Simulation summary

When NbCo₂Ga on top of silicon(001) is calculated with r2SCAN with HSE06 band edges (remark: this method failed its lab check), the Schottky barrier height for electrons is 0.45 eV and the Schottky barrier height for holes is 0.67 eV. When RuZn₃ on top of gallium nitride (0001̄) is calculated with r2SCAN with HSE06 band edges (remark: this method failed its lab check), the Schottky barrier height for electrons is 1.78 eV and the Schottky barrier height for holes is 1.38 eV. When ruthenium(0001) on a fluorite-type barium fluoride (111) substrate is calculated with r2SCAN+rVV10 with HSE06 band edges, the Schottky barrier height for electrons is 3.73 eV. We ran r2SCAN+rVV10 with HSE06 band edges on Fm3̄m titanium nitride (100)/R3̄m aluminum carbide (0001) (remark: this method failed a lab check: a barrier's change between two metals on one substrate) and found that its Schottky barrier height for electrons is 0.52 eV and its Schottky barrier height for holes is 1.63 eV. When Zr₃In on top of 3C-SiC(001) is calculated with r2SCAN with HSE06 band edges (remark: this method failed its lab check), the Schottky barrier height for electrons is 0.17 eV and the Schottky barrier height for holes is 2.05 eV. We ran r2SCAN with HSE06 band edges on terbium on top of cadmium telluride (001) (remark: this method failed a lab check: a barrier's change between two contacts on one III–V crystal; this method failed a lab check: a barrier's change between two nitrides or other such compounds on Si or Ge; 4f levels left out) and found that its Schottky barrier height for electrons is 0.118 eV and its Schottky barrier height for holes is 1.13 eV. We ran r2SCAN+rVV10 with HSE06 band edges on I4/mmm titanium trialuminide (101)/Imm2 SrSi₆N₈(100), coincidence cell 2 (remark: this method failed a lab check: a barrier's change between two metals on one substrate) and found that its Schottky barrier height for electrons is 1.44 eV and its Schottky barrier height for holes is 3.00 eV. We ran r2SCAN with HSE06 band edges on vanadium on top of zinc telluride (001) (remark: this method failed a lab check: a barrier's change between two contacts on one III–V crystal; this method failed a lab check: a barrier's change between two nitrides or other such compounds on Si or Ge) and found that its Schottky barrier height for electrons is 1.31 eV and its Schottky barrier height for holes is 0.65 eV. We ran r2SCAN+rVV10 with HSE06 band edges on Ru(0001) on AlF3(10−10) (rhombohedral trifluoride structure) and found that its Schottky barrier height for electrons is 2.68 eV. When Pm-3m FeRh(110) on R3m GeTe(11-20) is calculated with r2SCAN+rVV10 with HSE06 band edges (remark: this method failed a lab check: a barrier's change between two metals on one substrate), the Schottky barrier height for electrons is 0.366 eV. We ran r2SCAN with HSE06 band edges on Pd2Si on InAs(001) (remark: this method failed a lab check: a barrier's change between two contacts on one III–V crystal; this method failed a lab check: a barrier's change between two nitrides or other such compounds on Si or Ge) and found that its Schottky barrier height for electrons is -0.398 eV and its Schottky barrier height for holes is 0.647 eV. When P6₃/mmc lanthanum(0001)/P6₃/mmc tungsten diselenide (0001) is calculated with r2SCAN+rVV10 with HSE06 band edges (remark: this method failed a lab check: a barrier's change between two metals on one substrate), the Schottky barrier height for electrons is 0.44 eV and the Schottky barrier height for holes is 0.97 eV.